formula, symmetry, functional, result
cubic NiAl2, Fm-3m, PBEsol, cell volume 178.7 Å³; number of atoms in the cell 12
hcp ruthenium metal, P6_3/mmc, LDA, cell volume 26.24 Å³; number of atoms in the cell 2
rhombohedral YTaN2, R-3m, r2SCAN, "cell volume (hexagonal axes, Z = 3) 145.8 Å³"
monoclinic AgSbO3 (silver antimonate), C2/m, LDA, cell volume 274.2 Å³; number of formula units Z 4; volume per atom 13.71 Å³